Calculated properties

| Compound | Space group | Theory | Energy above hull (E_hull) [meV per atom] | Cohesive energy of the solid [eV/atom] | Volumetric mass density [g/cc] | E_form (SOC) [eV/atom] |
|---|---|---|---|---|---|---|
| AlIrMgZr | F-43m | r²SCAN | 53 | 5.26 | 8.39 | -0.724 |
| AcCeIN2 | P21/m | r2SCAN+rVV10 | 0.0 | 5.59 | 6.72 | -1.740 |